Calculated properties

* TmAlB4 (Pbam): DFT (r2SCAN) permittivity at 633 nm (ε1) -0.64, permittivity at 633 nm (ε2) 9.8
* SnTaRh2 (I4/mmm): DFT (r2SCAN) net moment 0.12 μB per atom